Pt<sub>2</sub>BeZn (P4/mmm); r²SCAN; density: 15.10 g cm⁻³; energy above the lowest-energy combination of other phases: 3 meV per atom; cohesive energy: 4.86 eV/atom; N(E<sub>F</sub>): 0.20 per eV per atom
SBr<sub>2</sub> (sulfur dibromide) (P2<sub>1</sub>); rev-vdW-DF2; density: 3.62 g cm⁻³; energy above the lowest-energy combination of other phases: 117 meV per atom